{"compound": "tetragonal MgCuP", "space_group": "P4/nmm", "method": "TPSS", "remark": "doubtful: it includes the strain energy of another functional's geometry", "ΔE relative to F-43m [meV/atom]": -107.3}